{"formula": "Na4Pm3TbS8", "sg": "R-3m, #166", "xc": "r2SCAN", "m*_DOS (electrons) [m_e]": 0.83, "electron effective density of states (Nc) at 300 K [cm^-3]": 1.9e+19, "energy offset of the second conduction band from the first [eV]": 0.03, "hole eff. mass [m_e]": 1.4, "hole density-of-states effective mass [m_e]": 3.8, "effective valence band density of states (300 K) [cm^-3]": 1.9e+20}
{"formula": "BiO2 (dibismuth tetroxide)", "sg": "C2/c, #15", "case": "+3% (100) biaxial strain", "xc": "PBEsol", "remark": "doubtful: two programs disagree under PBEsol", "elastic strain energy [meV/atom]": 12.33}
{"formula": "LiYPtGe2", "sg": "I-4m2", "xc": "r2SCAN", "Im ε_inter at ħω = 3 eV": 11, "Im ε_inter at ħω = 5 eV": 8.3}
{"formula": "CuCr(PO4)2", "sg": "P2_1/m, #11", "xc": "r2SCAN+U", "zz component of the Cu electric-field-gradient tensor in its principal axis system [×10²¹ V/m²]": 18.5, "EFG asymmetry parameter η at the Cu site": 0.41, "absolute value of the nuclear quadrupole coupling constant of copper [MHz]": 98.6, "maximum copper nuclear quadrupole resonance (NQR) frequency [MHz]": 50.6, "zz component of the Cr electric-field-gradient tensor in its principal axis system [×10²¹ V/m²]": -10.3, "EFG asymmetry parameter η at the Cr site": 0.96}
{"formula": "LaPtAu11", "sg": "C2/m, #12", "xc": "r2SCAN", "Im ε_inter at ħω = 3 eV": 10, "Im ε_inter at ħω = 5 eV": 5.7}
{"formula": "Ba2SrCu3F14", "sg": "C2/c", "xc": "r2SCAN", "bulk elastic modulus [GPa]": 67}
{"formula": "orthorhombic lanthanum scandium oxide", "case": "at a temperature of 300 K", "xc": "r2SCAN", "cutoff frequency for 50% of the phonon heat transport [cm⁻¹]": 54, "cutoff frequency for 90% of the phonon heat transport [cm⁻¹]": 239}
{"formula": "MoTeSe/MoTe2 heterobilayer", "xc": "r2SCAN+rVV10 with HSE06 band edges", "remark": "this method failed a lab check: barrier for holes", "valence band offset of the bottom layer with respect to the top layer [eV]": 0.617}